{"compound": "CrSb3Se4S4", "space_group": "C2/m", "method": "rev-vdW-DF2", "total magnetic moment per atom [μB per atom]": 0.14}